Q: What does r2SCAN give for NpMnTlS4 (P21/m, #11)?
A: The volume magnetization μ0M is 0.48 T and the spin polarisation P(EF) is 100 %.

Task: estimate the HSE06 result for iridium substituting for aluminum (IrAl) in a-AlHfO (atomic ratio Al:Hf:O = 25:12.5:62.5) (mean over sites) (remark: this method failed its lab check; a learned potential made the glass).
Answer: effective Hubbard correlation energy U of the defect in the +1 charge state 0.83 eV, effective Hubbard correlation energy U of the defect in the 0 charge state 1.28 eV and effective Hubbard correlation energy U of the defect in the -1 charge state 0.39 eV

Q: What does r2SCAN+rVV10, an upper bound give for NiBiO2F (Cm, #8)?
A: The ferroelectric switching barrier is 122.6 meV/atom.

Q: What does r2SCAN give for AuYSr (P4/nmm, #129)?
A: The shortest Y–Au bond length is 2.94 Å and the shortest Sr–Au bond length is 3.23 Å.

Task: estimate the r2SCAN result for ordered Hf0.5Zr1.5CS (P3m1, #156).
Answer: volume 15.3 Å³ per atom

Task: estimate the r2SCAN result for the (01-12) surface of Sc2RuZn3 (R-3m) (ending in half a plane of Zn over Sc).
Answer: E_vac − EF 3.67 eV

Task: estimate the r2SCAN+rVV10 result for the calcium oxide (100) (Fm-3m)/lanthanum vanadate (010) (P21/c) interface.
Answer: work per unit area to separate the interface into two free surfaces 0.71 J/m2, minimum interfacial distance 1.97 Å and interface dipole (ID) -1.70 eV

Task: estimate the r2SCAN+rVV10 with HSE06 band edges result for an iron rhodium (100) (Pm-3m) contact to aluminum nitride (10-10) (P63mc) (remark: this method failed a lab check: a barrier's change between two metals on one substrate).
Answer: n-type Schottky barrier 3.37 eV and p-type Schottky barrier 2.27 eV

Task: estimate the r2SCAN shifted to the HSE06 gap result for OsPuH5 (Cmcm, #63).
Answer: refractive index along the a axis at 589 nm 2.93, index of refraction along b at a wavelength of 589 nm 2.84 and refractive index along the c axis at 589 nm 3.07

Q: What does r2SCAN + SOC give for Re2SbO6 (C2/c, #15) (remark: The undoped crystal's own electrons and holes change the coefficient by 10 μV/K or more up to 10²¹ per cm³ at 300 K, up to 10²¹ at 600 K and up to 10²¹ at 900 K, and the second set's often at heavier doping and lower temperature too. Those values, of which some even have their sign reversed, hang on the overlap, and on giving electrons and holes the same relaxation time. r2SCAN can close a real gap. HSE06 gives these bands no gap)?
A: The thermopower S (undoped, T = 300 K) is -9 μV/K, the thermopower S (undoped, T = 600 K) is -14 μV/K and the thermopower S (undoped, T = 900 K) is -14 μV/K.

Task: estimate the r2SCAN result for Cu6OF11 (P1).
Answer: energy above the convex hull 41 meV/atom, cohesive energy 3.68 eV atom⁻¹ and mass density 5.01 g/cm³

Q: What does r2SCAN+rVV10 give for PbTlNaCl6 (P-31c, #163)?
A: The effective mass of conduction electrons within the a–b plane is 9.8 m_0 and the electron mass parallel to the c-axis is 3.4 m_0.